DFT results

Pd7GaGe2 (#139) by r²SCAN => average interband ε₂ between 800 and 2500 nm 39